First-principles data

- amorphous silicon boron yttrium oxynitride (Si0.65B0.29Y0.06O0.951N0.583): r2SCAN+rVV10 (remark: a learned potential made the glass) mean Born charge (B) 2.08 e, mean Born charge (N) -2.11 e, mean Born charge (O) -1.79 e, mean Born charge (Si) 3.25 e, mean Born charge (Y) 3.58 e
- Y2(CN2)3 (R-3c, #167), at 300 K: DFT (r2SCAN) cubic forces at classical thermal displacements percent of harmonic 15
- CdF2(110) contacted by Pt2Si(101): r2SCAN+rVV10 with HSE06 band edges (remark: this method failed a lab check: a barrier's change between two metals on one substrate) electron barrier 1.08 eV, hole barrier 4.14 eV
- a-S0.434Ge0.22Si0.16As0.11Se0.077: hybrid DFT (HSE06) (remark: a learned potential made the glass) calculated gap without tail states 2.429 eV
- PtCu3Zn4 (Pmma, #51): MS-PBEl density of states within about 0.4 eV of the Fermi level 0.291 states/eV per atom
- SrLaAuSi3 (Fmmm, #69): DFT (r2SCAN) (remark: metallic, and in good metals electrons carry most of the heat) bulk over shear modulus 1.48, longitudinal sound speed 5.06 km/s, transverse sound speed 3.02 km/s, mean sound speed 3.34 km/s, Debye temperature 351 K, minimum lattice thermal conductivity 0.77 W/(m K)
- SnPbSi2O8 (C2/m, #12): DFT (LDA) calculated smallest direct gap 1.224 eV
- SrIr2Sb2 (C2/m, #12): DFT (r2SCAN) colour CIELAB (L*) 73, colour CIELAB (a*) -4, colour CIELAB (b*) 4, colour CIELAB (C*) 5
- K2MoOCl5 (I4mm, #107), -1% uniaxial strain along [100]: hybrid DFT (HSE06) calculated band gap 2.56 eV
- TiMoHfC3 (P3m1, #156): DFT (r2SCAN) lowest optical phonon at the zone centre (negative if imaginary) 56.22 cm⁻¹
- YbBi2O4Cl (P4/mmm, #123), at 300 K: DFT (r2SCAN) lattice thermal conductivity (a) 10 W/(m K), lattice thermal conductivity (b) 10 W/(m K), lattice thermal conductivity (c) 1.3 W/(m K)
- BiMn2ScO6 (R3, #146): r2SCAN+U energy above hull 74 meV/atom, density 6.52 g/cm³, formation energy with spin-orbit coupling -2.228 eV/atom
- ZrNi4As2 (P42/mnm), (211) surface: DFT (r2SCAN) adsorption energy of CO by r2SCAN -2.201 eV
- FeN (Fm-3m): DFT (r2SCAN) net magnetic moment 0.00 μB/atom
- kesterite Ag2ZnGeSe4, Tm substitutional on Ag, site 2c at 0 0.5 0.25, in the growth that favours it most: r2SCAN with HSE06 band edges (remark: further charges may be stable) formation energy with Fermi level at valence band top (charge +2) 0.50 eV, formation energy with Fermi level at valence band top (charge +1) 1.56 eV, formation energy with Fermi level at valence band top (charge 0) 2.58 eV
- Mg30MnVO32 (P4/mmm, #123): r2SCAN+U shifted to the HSE06 gap refractive index at long wavelengths 1.72, electronic permittivity 2.96, refractive index at 589 nm 1.74, birefringence at long wavelengths 0.001, birefringence at 589 nm 0.001, Abbe number 59